ordered In0.75Ga0.25P in #215, n-type carriers by HSE06+SOC → (PF/τ)_max (300 K) 1.7 ×10¹⁰ W/(m K² s), (PF/τ)_max (600 K) 7.4 ×10¹⁰ W/(m K² s), (PF/τ)_max (900 K) 20 ×10¹⁰ W/(m K² s)
NiSi3P4(101) with a MnIr(112) overlayer by r2SCAN+rVV10 (remark: this method failed a lab check: work of separation) → work of interfacial separation 3.33 J/m²
LaPd7As2 in #139 by DFT (r2SCAN) → wavelength at the reflectance minimum 670 nm, reflectivity at the dip 44 %
CoPd3 in #166, 15 GPa by DFT-PBEsol → V/N 12.9 Å³ per atom
Ag2In2SiSe6 in #9 by phonons at Γ and the response to a field (r2SCAN+rVV10) → static dielectric constant ε_s (AMSET input) 11.1, ħω_po 17 meV
Mo5Si3(100) on top of cubic C(100), fit 2 by r2SCAN+rVV10 with HSE06 band edges (remark: this method failed a lab check: a barrier's change between two metals on one substrate) → barrier height Φ_Bn 4.38 eV, barrier height Φ_Bp 0.924 eV
Cs2HgO2(001)/MgF2(100) by r2SCAN+rVV10 with HSE06 band edges → valence band lineup (Cs2HgO2 measured from MgF2) 8.00 eV, conduction band lineup (Cs2HgO2 measured from MgF2) 1.78 eV
Ag2CdGeS4 in #33 by DFT (r2SCAN) → E_form -0.45 eV atom⁻¹
UVSe3 in Pnma, at 300 K by DFT (r2SCAN) → cutoff frequency for 50% of the phonon heat transport 39 cm⁻¹, cutoff frequency for 90% of the phonon heat transport 134 cm⁻¹
Sr2Pt4AgSi3 in #115 by DFT (r2SCAN) → plasma frequency ω_p 4.39 eV, RMS Fermi velocity 5.50 ×10⁵ m/s, interconnect figure of merit ρλ 14.9 ×10⁻¹⁶ Ω m², lowest plasma frequency ω_p 3.15 eV, max. plasma freq. 4.89 eV, resistivity scaling figure of merit ρλ for the best axis 11.9 ×10⁻¹⁶ Ω m²
matlockite-type BaClF by DFT (r2SCAN) → frequency of the strongest IR mode 206 cm⁻¹, absolute infrared intensity of the most intense band 243 km/mol, total IR intensity 587 km/mol, highest longitudinal-optic (LO) polar mode frequency 337 cm⁻¹
ScWV4 in #216 by PET-OMAD-S (machine-learned potential) → lowest optical-branch frequency at the BZ center (negative for an imaginary mode) 142.5 cm⁻¹